compound & space group & functional & remark & ΔH$_f$ [eV per atom] \\
\hline
Ir2TiAl4 & R-3m & r²SCAN+rVV10+SOC & - & -0.86 \\
ordered In$_{0.5}$Al$_{0.5}$BSb$_2$ & Pmm2, #25 & HSE06 & - & 0.27 \\
CaNi$_4$P$_3$ & Pnma, #62 & r2SCAN & - & -0.73 \\
spinel MgO$_4$Rh$_2$ & - & HSE06 & - & -1.49 \\
ordered Mg$_{0.5}$Zn$_{0.5}$S$_{0.875}$Se$_{0.125}$ & P3m1, #156 & LDA & doubtful: it includes the strain energy of another functional's geometry & -1.14 \\
Br$_6$CuSe$_2$ & P$\bar{1}$, #2 & r²SCAN+rVV10 & - & -0.20 \\
312 MAX phase C$_2$GeTi$_3$ & - & BEEF-vdW & - & -0.82 \\
FeRh2Pt & I-4m2 & r2SCAN & - & -0.17 \\
BaHg$_2$Tl$_2$ & P4$_2$/mnm, #136 & r²SCAN+rVV10 & - & -0.41 \\
Nb4AlGa & Cmmm & LDA & - & -0.19 \\
Cl$_6$HPdRb & P$\bar{1}$, #2 & r²SCAN+rVV10 & - & -0.99 \\
GaLi$_2$NaSb$_2$ & Pmc2$_1$, #26 & r2SCAN & - & -0.52 \\